Computed values

tetragonal Sr₂Ag₅Zn₂ (space group P4/mmm, No. 123) by r²SCAN -> bare intraband plasma frequency ħω_p 5.43 eV, lowest unscreened intraband plasma energy over electric-field directions 4.84 eV, first (lowest) plasmon energy 4.28 eV, width of the transparent region above the plasmon frequency 0.00 eV, plasmonic quality factor −ε1/ε2 at 633 nm 1.5, absorptance averaged over the solar spectrum in the opaque limit 21 %
PtPdSi (space group F-43m) by PET-OMAD-S (machine-learned potential) -> atomic volume 15.1 A^3/atom
tetragonal Sc₁₆AuGe₁₁ (space group P4̄, No. 81) by r²SCAN (remark: the magnetic order is undecided) -> net magnetic moment μ 0.05 μB per atom
rhombohedral Ag₇SiF₁₂ (space group R3̄, No. 148) by r²SCAN -> logarithmic volume derivative of the magnetic moment -0.60, bulk modulus of elasticity 32.3 GPa
triclinic Ba₃Mn₃N₅ (space group P1̄, No. 2) by r²SCAN -> me* (DOS) 3.6 m_e, effective density of states for electrons at room temperature 1.7e+20 cm^-3, energy of the next same-spin conduction band above the lowest conduction band 0.04 eV, effective hole mass 3.1 m_e, valence-band density-of-states effective mass 5.3 m_e, effective density of states in the valence band at room temperature 3e+20 cm^-3
monoclinic Cu₂CdSiSe₃S (space group Cm, No. 8), valence-band holes by r²SCAN with spin–orbit coupling (remark: The undoped crystal's own electrons and holes change the coefficient by 10 μV/K or more up to 10¹⁸ per cm³ at 900 K, and the second set's often at heavier doping and lower temperature too. Those values hang on the gap, and on giving electrons and holes the same relaxation time. r2SCAN usually makes a gap too narrow. HSE06 gives these bands a gap of 1.64 eV) -> Seebeck coefficient at 900 K and a carrier concentration of 1e+18 cm⁻³ 478 μV/K, Seebeck coefficient at 900 K and a carrier concentration of 1e+19 cm⁻³ 578 μV/K, Seebeck coefficient at 900 K and a carrier concentration of 1e+20 cm⁻³ 386 μV/K, Seebeck coefficient at 900 K and a carrier concentration of 1e+21 cm⁻³ 202 μV/K
tetragonal Fr₄TiSe₄ (space group I4̄2m, No. 121) by r²SCAN+rVV10 -> shortest Ti–Se distance 2.40 Å, shortest Fr–Se distance 3.70 Å
hexagonal LaTaSi₃ (space group P6₃/mmc, No. 194) by DFT-LDA -> atomic volume 18.6 A^3/atom
tetragonal Li₂PdH₂ (space group I4/mmm, No. 139) by r²SCAN -> average phonon frequency of the Li atoms 319 cm^-1, average phonon frequency of the Pd atoms 116 cm^-1, average phonon frequency of the H atoms 958 cm^-1
ScTiSnN (space group P63mc) by r²SCAN -> interband contribution to ε2 at 3 eV 12, interband contribution to ε2 at 5 eV 9.5
tetragonal Li₆S₂Se (space group I4/mmm, No. 139), under biaxial strain of -0.75% in the (001) plane by HSE -> calculated smallest valence-to-conduction band gap at the same k-point 4.403 eV
tetragonal Ba₄Fe₂S₄I₅ (space group I4/m, No. 87) by r²SCAN -> integrated intensity of the strongest infrared band 486 km/mol per formula unit, volume-normalised total infrared band strength 4.09 km/mol per Å³, strongest IR peak intensity normalized to the sum of all IR intensities 24 %, highest zone-centre vibrational wavenumber excluding the longitudinal-optical (LO) shift 393 cm^-1